DFT results

| crystal | space group | method | remark | result |
|---|---|---|---|---|
| fcc Pt(111)/hexagonal LaCu₂(101̄1) interface, lattice match 3 | - | r²SCAN+rVV10 | - | interface separation energy 4.00 J/m^2; closest atomic contact across the interface 2.42 Å; contact potential difference (CPD) 2.62 eV |
| tetragonal La₆MgIn | P4/mmm | r2SCAN | elastically unstable | volumetric mass density 6.04 g/cc |